Calculated properties

| crystal | space group | theory | superconducting critical temperature Tc at μ* = 0.10 without 4f magnetic moments [K] | superconducting critical temperature Tc at μ* = 0.16 without 4f magnetic moments [K] |
|---|---|---|---|---|
| Tm2Ni2Sn | P4/mbm | r2SCAN meta-GGA | 0.42 | 0.00 |
| B2 DyMg | - | r2SCAN meta-GGA | 1.4 | 0.47 |